Calculations on 155Gd Mössbauer spectroscopy of GdWO₄I [C2/m] with r2SCAN meta-GGA yield an isomer shift against a source in SmPd3 (Gd) of 0.61 mm/s, a quadrupole coupling (Gd) of 3.37 mm/s, a field gradient Vzz (Gd) of 7.66 ×10²¹ V/m² and a field gradient's asymmetry (Gd) of 0.34.
Calculations on 155Gd Mössbauer spectroscopy of GdPdSbO₆ [P312] with r2SCAN meta-GGA yield an isomer shift against a source in SmPd3 (Gd) of 0.53 mm/s, a quadrupole coupling (Gd) of -4.24 mm/s, a field gradient Vzz (Gd) of -9.63 ×10²¹ V/m² and a field gradient's asymmetry (Gd) of 0.00.
Calculations on 155Gd Mössbauer spectroscopy of Sr₂GdRuO₆ [C2/m] with r2SCAN meta-GGA yield an isomer shift against a source in SmPd3 (Gd) of 0.43 mm/s, a quadrupole coupling (Gd) of -2.50 mm/s, a field gradient Vzz (Gd) of -5.68 ×10²¹ V/m² and a field gradient's asymmetry (Gd) of 0.35.
With r2SCAN+rVV10, we obtain for 155Gd Mössbauer spectroscopy of LiGdPo₂ [R3̄m] an isomer shift against a source in SmPd3 (Gd) of 0.53 mm/s, a quadrupole coupling (Gd) of -0.26 mm/s, a field gradient Vzz (Gd) of -0.60 ×10²¹ V/m² and a field gradient's asymmetry (Gd) of 0.13.
Calculations on 155Gd Mössbauer spectroscopy of Cs₃GdO₃ [C2/m] with r2SCAN+rVV10 yield an isomer shift against a source in SmPd3 (Gd) of 0.37 mm/s, a quadrupole coupling (Gd) of 11.40 mm/s, a field gradient Vzz (Gd) of 25.9 ×10²¹ V/m² and a field gradient's asymmetry (Gd) of 0.46.
Calculations on the 155Gd Mössbauer spectrum of GdNiO3 [R-3c] with r2SCAN meta-GGA yield an isomer shift against a source in SmPd3 (Gd) of 0.58 mm/s, a quadrupole coupling (Gd) of 7.33 mm/s, a field gradient Vzz (Gd) of 16.7 ×10²¹ V/m² and a field gradient's asymmetry (Gd) of 0.00.